DFT results

Within rVV10, In2SSeTe (P21/m) is found to have a volume of the conventional unit cell of 276.7 Å³ and a number of atoms in the cell of 10. paraelectric SbSI was studied in r2SCAN+D3(BJ), where its conventional cell volume equals 361.4 Å³ and its number of atoms in the cell equals 12. triclinic Lu3Sb3TeO12 (P1, triclinic) was studied in MACE-MPA-0+D3(BJ) (machine-learned potential), where its volume of the unit cell equals 257.9 Å³ and its number of formula units Z equals 1. monoclinic bismuth iridium telluride (Bi2IrTe5) (P21/m, monoclinic) was studied in r2SCAN+rVV10, where its unit cell volume equals 524.3 Å³ and its number of atoms in the cell equals 16. orthorhombic vanadium molybdenum oxide (V2MoO8) (Pmmn, orthorhombic) was studied in r²SCAN, where its conventional cell volume (22 atoms) equals 292.2 Å³. Within rMS-RPBEl, tetragonal Ca-La-Zn compound CaLaZn (I4mm, tetragonal) is found to have a volume of the conventional unit cell (6 atoms) of 188.2 Å³ and a volume per atom of 31.37 Å³. rhombohedral Mo-Rh-Cu compound Mo3Rh2Cu3 (R32, rhombohedral) was studied in r²SCAN, where its unit cell volume (hexagonal axes, 24 atoms) equals 332.8 Å³. rhombohedral Sn2SO3 (R-3m, rhombohedral) was studied in r²SCAN, where its volume of the unit cell (hexagonal axes, 36 atoms) equals 595.8 Å³. Ruddlesden–Popper LiYTiO4 (P-421m, tetragonal) was studied in r2SCAN+rVV10, where its volume of the unit cell (Z = 4) equals 316.7 Å³. Within r²SCAN, NaCl-type SrS is found to have a volume of the conventional unit cell of 220.7 Å³ and a number of formula units Z of 4. tetragonal ordered Sn0.1Ge0.9 (I-4m2, tetragonal) was studied in optPBE-vdW, where its unit cell volume equals 506.4 Å³ and its number of atoms in the cell equals 20. Within r2SCAN+U, monoclinic CuCo3(PO4)4 (Pm, monoclinic) is found to have a unit cell volume of 272.2 Å³ and a number of formula units Z of 1. Y2AuGa3 (Cm) was studied in r²SCAN, where its cell volume V equals 244.3 Å³, its number of formula units Z equals 2 and its volume per atom equals 20.36 Å³. rhombohedral Al2B2P3Sb (R3m, rhombohedral) was studied in r²SCAN, where its unit cell volume (hexagonal axes) equals 426.2 Å³, its number of atoms in the cell equals 24 and its volume per atom equals 17.76 Å³. Within DFT-LDA, cubic indium nitride (InN) (F-43m, cubic) is found to have a conventional cell volume (8 atoms) of 121.1 Å³. Within GFN1-xTB (tight binding), V3HfCN3 (P4mm) is found to have a cell volume V of 71.02 Å³ and a number of formula units Z of 1. tetragonal La-Ir-Al compound LaIrAl6 (P4/mmm, tetragonal) was studied in SG4, where its unit cell volume (Z = 1) equals 152.8 Å³. hexagonal hafnium niobium phosphide (HfNbP) (P-62m, hexagonal) was studied in DFT-LDA, where its cell volume V (9 atoms) equals 145.1 Å³. tetragonal Cr-Fe-Al compound CrFe5Al2 (I4/mmm, tetragonal) was studied in r²SCAN, where its volume of the conventional unit cell (Z = 2) equals 200.3 Å³ and its volume per atom equals 12.52 Å³. Within DFT-LDA, tetragonal Ca-Cr-Rh compound CaCrRh2 (P4/mmm, tetragonal) is found to have a cell volume (4 atoms) of 60.85 Å³. tetragonal molybdenum boride (Mo8B3) (P4, tetragonal) was studied in r²SCAN, where its unit cell volume (11 atoms) equals 143.4 Å³. orthorhombic rubidium lithium aluminum antimonide (Rb2LiAlSb2) (Ibam, orthorhombic) was studied in GGA-PBE, where its unit cell volume (24 atoms) equals 793.9 Å³. InBAl2N4 (P-42m) was studied in SevenNet-0 (machine-learned potential), where its unit cell volume (Z = 1) equals 84.14 Å³. Within GGA-PBEsol, tetragonal Li4BN2Cl (P4/mmm, tetragonal) is found to have a unit-cell volume (8 atoms) of 136.9 Å³ and a volume per atom of 17.11 Å³. tetragonal praseodymium aluminum silicide (PrAlSi) (I41md, tetragonal) was studied in r²SCAN, where its cell volume V equals 264.8 Å³ and its number of formula units Z equals 4. TiTaV2Ge2 (P4mm) was studied in DFT-LDA, where its cell volume equals 87.11 Å³, its number of atoms in the cell equals 6 and its volume per atom equals 14.52 Å³. Within HSEsol, orthorhombic lanthanum ruthenium phosphide (La2RuP) (Amm2, orthorhombic) is found to have a unit cell volume of 185.5 Å³ and a number of formula units Z of 2. YTlGeI6 (P312) was studied in MS-PBEl, where its conventional cell volume equals 416.8 Å³, its number of atoms in the cell equals 9 and its volume per atom equals 46.31 Å³. rhombohedral cesium scandium selenide (CsScSe2) (R-3m, rhombohedral) was studied in vdW-DF-C09, where its unit-cell volume (hexagonal axes) equals 337.6 Å³ and its number of formula units Z equals 3. Within r²SCAN, orthorhombic hafnium titanium nitride (HfTiN) (Cmmm, orthorhombic) is found to have a cell volume V of 165.7 Å³ and a number of atoms in the cell of 12. Within r2SCAN+rVV10, tetragonal potassium lanthanum cobalt germanide (KLaCo3Ge3) (P4/nmm, tetragonal) is found to have a unit cell volume (Z = 2) of 304.2 Å³ and a volume per atom of 19.01 Å³. cubic Ba2BiSbO6 (Pn-3, cubic) was studied in r²SCAN, where its unit-cell volume equals 630.4 Å³, its number of formula units Z equals 4 and its volume per atom equals 15.76 Å³.